Simulation summary

Calculations on Fe5Co2PtNi2 [P4/mmm] with PBEsol yield a conventional cell volume of 114.9 Å³ and a number of atoms in the cell of 10.

Calculations on 1T'-molybdenum ditelluride with LDA yield a cell volume (12 atoms) of 294.2 Å³.

Calculations on MgSeO3 [Pnma] with r²SCAN+rVV10 yield a cell volume (Z = 4) of 224.4 Å³.

With r²SCAN+U, we obtain for Li6FeCl8 Suzuki phase a unit cell volume of 1079 Å³, a number of formula units Z of 4 and a volume per atom of 17.99 Å³.

Calculations on NaLa2Th3 [P-3m1, No. 164] with r2SCAN yield a unit-cell volume of 207.2 Å³ and a number of atoms in the cell of 6.

With r2SCAN, we obtain for lithium tellurate (Li2TeO4) [P4122, No. 91] a volume of the unit cell of 301.6 Å³ and a number of formula units Z of 4.

With r2SCAN, we obtain for bunsenite (nickel oxide) a unit-cell volume of 72.16 Å³ and a number of formula units Z of 4.

Calculations on HgBe2Te3 [Pmn21, No. 31] with r²SCAN+rVV10 yield a unit-cell volume (24 atoms) of 621.4 Å³ and a volume per atom of 25.89 Å³.

Calculations on cubic diamond (carbon) with PBEsol+SOC yield a unit cell volume of 44.99 Å³ and a number of atoms in the cell of 8.

Calculations on Mg7ZnO8 [Cmmm, No. 65] with r2SCAN yield a unit cell volume of 299.1 Å³, a number of formula units Z of 2 and a volume per atom of 9.345 Å³.

With PBEsol, we obtain for Nb5VIn2 [I4/mmm] a volume of the conventional unit cell of 285.2 Å³ and a number of atoms in the cell of 16.

Calculations on LaTeF [P63/mmc, No. 194] with r2SCAN yield a volume of the unit cell of 146.0 Å³, a number of formula units Z of 2 and a volume per atom of 24.33 Å³.

With MS2, we obtain for HfRu3B [Pm-3m] a unit cell volume of 67.43 Å³, a number of formula units Z of 1 and a volume per atom of 13.49 Å³.

With PET-OMat-S (machine-learned potential), we obtain for InAl2As3 [Pmn21, No. 31] a volume of the conventional unit cell of 304.5 Å³, a number of atoms in the cell of 12 and a volume per atom of 25.37 Å³.

Calculations on Ru6Zn4SiGe [C2/m, No. 12] with PBEsol yield a cell volume V of 314.4 Å³, a number of formula units Z of 2 and a volume per atom of 13.10 Å³.

With PBEsol, we obtain for MgLaNi2S6 [Fm-3m, No. 225] a unit-cell volume (Z = 4) of 707.4 Å³ and a volume per atom of 17.68 Å³.

Calculations on Pb3Bi(PO4)3 [Cc, No. 9] with LDA yield a unit cell volume of 1075 Å³ and a number of atoms in the cell of 76.

Calculations on SrCaAlNbO6 [F-43m, No. 216] with r²SCAN+D3(BJ)-ATM yield a volume of the unit cell of 458.9 Å³ and a number of formula units Z of 4.

With HSE06, we obtain for Sc6Zn4CdSi [Cmmm, No. 65] a volume of the unit cell of 458.1 Å³, a number of atoms in the cell of 24 and a volume per atom of 19.09 Å³.

Calculations on GdInO2 [R-3m, No. 166] with r2SCAN yield a volume of the unit cell (hexagonal axes) of 206.4 Å³, a number of formula units Z of 3 and a volume per atom of 17.20 Å³.

Calculations on Zn4Fe2O7 [P2/m, No. 10] with r²SCAN+U yield a unit-cell volume of 454.5 Å³ and a number of formula units Z of 2.

Calculations on 2H-TaS2 [P63/mmc] with LDA yield a cell volume V (Z = 2) of 109.5 Å³.

Calculations on La5P4As [Immm, No. 71] with r²SCAN+D3(BJ)-ATM yield a unit cell volume of 560.3 Å³, a number of formula units Z of 2 and a volume per atom of 28.02 Å³.

With r²SCAN+U, we obtain for Mn2SiO6 [C2/m, No. 12] a unit cell volume of 164.2 Å³ and a number of formula units Z of 2.